Simulation summary

r²SCAN run on lithium copper antimonide LiCu₂Sb [#139] finished: formation energy = -0.14 eV/atom
r²SCAN run on SrPd6SiAs3 [P-6m2] finished: formation energy = -0.62 eV/atom